Crystal  Symmetry  Case  Method  Result  experiment
B2 CoAl  Pm-3m  +1.5% shear strain between [001] and [110]  PBEsol  lowest ω$_{opt}$(Γ) (< 0 if imaginary) 331.0 cm-1  -
YAgSe$_2$  P$\bar{4}$2$_1$m  -  PBEsol  lowest ω$_{opt}$(Γ) (< 0 if imaginary) 43.91 cm-1  -
LaAg$_3$In$_2$  Cmmm  -  HSE06  lowest ω$_{opt}$(Γ) (< 0 if imaginary) 27.49 cm-1  -
Li$_2$CdSnS$_3$Se  Cm  -  PBEsol  lowest ω$_{opt}$(Γ) (< 0 if imaginary) 63.60 cm-1; direction-averaged optical dielectric constant 5.601; direction-averaged n(0) 2.367  -
MgHgZn$_2$S$_4$  I$\bar{4}$2m  -  r2SCAN+D3(BJ)  lowest ω$_{opt}$(Γ) (< 0 if imaginary) 51.82 cm-1; direction-averaged optical dielectric constant 5.511; direction-averaged n(0) 2.348; birefringence (n$_e$ − n$_o$) 0.018  -
NaMoCl$_6$  R$\bar{3}$  uniaxially strained by +3% along [0001], zero transverse strain  r2SCAN  lowest ω$_{opt}$(Γ) (< 0 if imaginary) -377.7 cm-1  -
barium hexafluoroplumbate(IV) (BaPbF$_6$)  R$\bar{3}$m  -  PBEsol  lowest ω$_{opt}$(Γ) (< 0 if imaginary) -53.74 cm-1; direction-averaged optical dielectric constant 2.701; direction-averaged n(0) 1.643; birefringence (n$_e$ − n$_o$) 0.071  -
Cd4SSe2Te  R3m  +2% biaxial strain in the (10-10) plane  Stillinger-Weber (force field)  lowest ω$_{opt}$(Γ) (< 0 if imaginary) 43.82 cm-1  -
HfRuRhGa  F$\bar{4}$3m  +1.5% (001) biaxial strain  r2SCAN  lowest ω$_{opt}$(Γ) (< 0 if imaginary) 163.7 cm-1  -
AlInO$_2$  I4mm  uniaxially strained by +2% along [110], zero transverse strain  PBEsol  lowest ω$_{opt}$(Γ) (< 0 if imaginary) 193.7 cm-1; direction-averaged optical dielectric constant 4.881; direction-averaged n(0) 2.209  -
RbNa$_2$H$_3$  Immm  in the unit cell of CsNa$_2$H$_3$  r2SCAN  lowest ω$_{opt}$(Γ) (< 0 if imaginary) 65.41 cm-1; direction-averaged optical dielectric constant 2.720; direction-averaged n(0) 1.649  -
RaSiCl6  R-3  -  PBEsol  lowest ω$_{opt}$(Γ) (< 0 if imaginary) 42.30 cm-1  -
CsMgAgS$_2$  Cmme  +1.5% (010) biaxial strain  PET-OMAD-S+D3(BJ) (machine-learned potential)  lowest ω$_{opt}$(Γ) (< 0 if imaginary) 31.30 cm-1  -
In$_4$Ga$_2$P$_3$Sb$_3$  Pmm2  -  PBEsol  lowest ω$_{opt}$(Γ) (< 0 if imaginary) 29.19 cm-1; mean κ$_{lat}$ (T = 300 K) 6.776 W m-1 K-1; mean κ$_{lat}$ of the monoisotopic crystal at T = 300 K 6.816 W m-1 K-1  -
calcium difluoride (CaF$_2$)  Pnnm  -  r2SCAN  lowest ω$_{opt}$(Γ) (< 0 if imaginary) 41.18 cm-1; mean κ$_{lat}$ (T = 300 K) 7.782 W m-1 K-1; mean κ$_{lat}$ of the monoisotopic crystal at T = 300 K 7.807 W m-1 K-1  CaF2 (phase not stated): thermal conductivity 9.7 W/(m K) (298 K, undoped)
MgHgO$_2$  P6$_3$/mmc  -  LDA  lowest ω$_{opt}$(Γ) (< 0 if imaginary) -32.50 cm-1  -